First-principles data

TaMoCo2 (space group Pmmm) was studied in r²SCAN (remark: doubtful), where its mean Fermi velocity ⟨v<sub>F</sub>⟩ equals 3.882 10⁵ m/s. Y<sub>3</sub>Au<sub>2</sub>In<sub>4</sub> (space group C2/m) was studied in r²SCAN, where its DOS(E<sub>F</sub>) (with SOC) equals 0.43 per eV per atom. Within r²SCAN, half-Heusler TbPtSb (T/K = 300) is found to have a median free path ℓ of the phonons that carry heat of 22 nm, a thermal-conductivity-weighted median phonon group velocity of 1.8 km/s and a thermal-conductivity-weighted median phonon lifetime of 11 ps. CaIrAl4Si2 (space group P4/mmm) was studied in r²SCAN, where its bulk elastic modulus equals 102 GPa. Sc<sub>4</sub>PdGa<sub>3</sub> (space group P4/mmm) was studied in r²SCAN (remark: metallic, and in good metals electrons carry most of the heat), where its B/G ratio equals 2.24, its longitudinal wave speed c<sub>L</sub> equals 5.13 km/s, its transverse sound velocity equals 2.71 km/s, its average acoustic velocity equals 3.03 km/s, its Debye temperature T<sub>D</sub> equals 342 K and its theoretical minimum κ<sub>L</sub> equals 0.84 W/m-K. KSr2AsO (space group P4/mmm) was studied in WC (remark: without LO-TO splitting), where its top zone-centre optical mode equals 404 cm-1. Pb<sub>3</sub>CoSn<sub>12</sub>Te<sub>16</sub> (space group R3m) was studied in r2SCAN+rVV10, where its formation enthalpy equals -0.3 eV atom⁻¹. CaNiH<sub>3</sub>BP<sub>2</sub>O<sub>10</sub> (space group C2/c) was studied in r2SCAN+U (remark: has imaginary modes), where its most negative phonon frequency equals -548 cm-1, its upper limit of the phonon spectrum equals 3693 cm-1 and its maximum ω<sub>LO</sub>(Γ) equals 3693 cm-1. K<sub>2</sub>Ba<sub>7</sub>(O<sub>2</sub>)<sub>8</sub> (space group P-1) was studied in HSE06, where its theoretical minimum vertical gap between the valence and conduction bands equals 3.71 eV, its theoretical band gap with SOC equals 3.71 eV, its crystal density equals 4.73 g cm⁻³ and its energy relative to the most stable decomposition products equals 23 meV/atom. LiLa<sub>2</sub>AgO<sub>2</sub>S<sub>2</sub> (space group P-4m2) was studied in r²SCAN, where its main component V<sub>zz</sub> of the EFG tensor at La equals 9.26 ×10²¹ V/m², its η of the EFG at La equals 0.12, its magnitude of e²qQ/h at the La site equals 46.1 MHz, its highest NQR transition frequency for La equals 9.87 MHz, its main component V<sub>zz</sub> of the EFG tensor at S equals -3.38 ×10²¹ V/m² and its η of the EFG at S equals 0.74. Within r2SCAN with HSE06 band edges, a vanadium substitutional on magnesium in chalcopyrite MgSiP<sub>2</sub> is found to have a number of unpaired electrons in the +1 charge state of 2 and a number of unpaired electrons in the 0 charge state of 3. Within r2SCAN with HSE06 band edges, an Ag<sub>C</sub> center in cubic diamond (C) is found to have a lattice relaxation energy for hole capture by the -1 charge state of 0.15 eV, an avg. phonon energy (h⁺ capture at q = -1) of 87 meV, a lower-bound Huang-Rhys factor for capture of a hole by the defect with charge -1 of 1.7 and an emission FWHM at room temperature for hole capture in charge state -1 of 0.27 eV.